When orthorhombic Ti2ZrNbO8 (Pmm2, no. 25) is calculated with PBEsol, the unit-cell volume is 122.5 Å³ and the number of atoms in the cell is 12.
We ran MACE-MPA-0 (machine-learned potential) on orthorhombic NiCo2PtGe2 (Pmm2, no. 25) and found that its volume of the unit cell (Z = 1) is 79.19 Å³ and its volume per atom is 13.20 Å³.
We ran MACE-MPA-0 (machine-learned potential) on Cd2HfSnO6 (R3) and found that its unit-cell volume (hexagonal axes, Z = 3) is 387.4 Å³.
When rhombohedral VY3O6 (R-3, no. 148) is calculated with r2SCAN, the cell volume V (hexagonal axes) is 813.6 Å³, the number of formula units Z is 6 and the volume per atom is 13.56 Å³.
We ran HSEsol on cubic TiLi3CsS4 (P-43m, no. 215) and found that its conventional cell volume is 245.8 Å³ and its number of atoms in the cell is 9.
When Sc2InO (P63/mmc) is calculated with r2SCAN, the cell volume (8 atoms) is 134.1 Å³.
We ran HSE06+D3(BJ) on monoclinic Sb2SSe2 (C2/m, no. 12) and found that its volume of the conventional unit cell is 246.1 Å³ and its number of formula units Z is 2.
When MgHgCdS3 (P3m1) is calculated with PET-OMAD-S+D3(BJ) (machine-learned potential), the unit-cell volume (Z = 1) is 140.7 Å³.
We ran r2SCAN+rVV10 on trigonal WSn3S6Se2 (P3m1, no. 156) and found that its cell volume (12 atoms) is 272.2 Å³.
When orthorhombic SnZr4C2As (Amm2, no. 38) is calculated with MACE-MPA-0 (machine-learned potential), the cell volume is 274.5 Å³ and the number of formula units Z is 2.
When trigonal PtVHfS6 (P3m1, no. 156) is calculated with r2SCAN+rVV10, the cell volume is 176.8 Å³, the number of formula units Z is 1 and the volume per atom is 19.64 Å³.
We ran PBEsol on LaLu3Al4O12 (Im-3m) and found that its cell volume (40 atoms) is 399.8 Å³.
We ran HSE03+SOC on tetragonal GaIr2Hf (I4/mmm, no. 139) and found that its conventional cell volume (8 atoms) is 124.5 Å³.
We ran r2SCAN+rVV10 on CuTeSe (Pmn21) and found that its unit cell volume (6 atoms) is 130.7 Å³.
When beta-stannous fluoride (P212121, no. 19) is calculated with r2SCAN+rVV10, the unit cell volume (12 atoms) is 204.1 Å³.
When monoclinic gallium(III) telluride (P21/m, no. 11) is calculated with PBEsol, the unit cell volume is 285.0 Å³ and the number of atoms in the cell is 10.
We ran r2SCAN+rVV10 on orthorhombic VIn5Hg2K8Te16 (Cmm2, no. 35) and found that its unit cell volume is 2138 Å³ and its number of atoms in the cell is 64.
We ran r2SCAN on tetragonal Sn8Cu2AuNi (I4/mmm, no. 139) and found that its unit cell volume is 539.5 Å³, its number of atoms in the cell is 24 and its volume per atom is 22.48 Å³.
We ran PBEsol on cubic Cd3Y (Fm-3m, no. 225) and found that its unit cell volume is 349.9 Å³ and its number of atoms in the cell is 16.
When monoclinic V2Co2MgO8 (C2/m, no. 12) is calculated with PBE+U, the unit cell volume (Z = 2) is 295.9 Å³.
When monoclinic Tc2Nb2C3 (C2/m, no. 12) is calculated with PBEsol, the volume of the unit cell (14 atoms) is 163.5 Å³.
When tetragonal ZnZrSc2 (P4mm, no. 99) is calculated with vdW-DF3-opt2, the conventional cell volume (Z = 1) is 83.58 Å³.
When double perovskite WCdSr2O6 (P21/c, no. 14) is calculated with r2SCAN, the unit cell volume is 273.2 Å³ and the number of atoms in the cell is 20.
When rhombohedral Cd5SeS4 (R3m, no. 160) is calculated with r2SCAN, the unit-cell volume (hexagonal axes) is 780.0 Å³ and the number of formula units Z is 3.
When tetragonal Hf2Cu5Li3S8 (P-42m, no. 111) is calculated with PBE, the cell volume is 363.6 Å³ and the number of atoms in the cell is 18.
We ran GFN1-xTB (tight binding) on SnSi7 (Pm) and found that its volume of the unit cell (8 atoms) is 183.7 Å³.
When tetragonal NiZnCe2N (P4/mmm, no. 123) is calculated with MACE-MPA-0 (machine-learned potential), the cell volume V is 91.86 Å³ and the number of atoms in the cell is 5.
We ran HSE06 on RhPS (Pca21) and found that its unit cell volume (Z = 4) is 178.4 Å³ and its volume per atom is 14.87 Å³.
We ran PBE on hexagonal strontium zinc oxysulfide (P63mc, no. 186) and found that its volume of the unit cell is 157.2 Å³ and its number of formula units Z is 2.
We ran r2SCAN+rVV10 on orthorhombic CAs2O5 (P212121, no. 19) and found that its volume of the unit cell is 509.8 Å³, its number of formula units Z is 4 and its volume per atom is 15.93 Å³.
When orthorhombic Cu2Zn3Ca (Cmmm, no. 65) is calculated with MACE-MPA-0 (machine-learned potential), the volume of the conventional unit cell (Z = 2) is 201.5 Å³.
When rhombohedral tungsten diboride (R-3m, no. 166) is calculated with BEEF-vdW, the unit cell volume (hexagonal axes, 9 atoms) is 86.70 Å³.